Calculated properties

MACE-MPA-0+D3(BJ) (machine-learned potential) run on K₂PtIBr₃ in Amm2 finished: cell volume = 497.4 Å³, number of atoms in the cell = 14
r2SCAN+U+rVV10 run on Co(NO₃)₂·2H₂O in P2₁/c finished: conventional cell volume (Z = 2) = 279.3 Å³
HSE06 hybrid DFT run on Tl2MoSiF6 in Fm-3m finished: cell volume (Z = 4) = 757.2 Å³
r2SCAN+U+rVV10 run on Fr2MnF5 in Cmc21 finished: unit cell volume (32 atoms) = 709.4 Å³
HSE06+D3 run on rubidium hexachlorozirconate (Rb₂ZrCl₆) in R3̄ finished: volume of the conventional unit cell (hexagonal axes, Z = 3) = 816.8 Å³
HSE06+D3 run on Sn₂PtSe₄S₂ in C2/m finished: cell volume (18 atoms) = 435.8 Å³, volume per atom = 24.21 Å³
DFT (PBE) run on dicesium oxide (Cs₂O) in R3̄m finished: unit cell volume (hexagonal axes, Z = 3) = 353.1 Å³
r2SCAN meta-GGA run on Ra₂BiScO₆ in Fm3̄m finished: cell volume = 609.6 Å³, number of formula units Z = 4, volume per atom = 15.24 Å³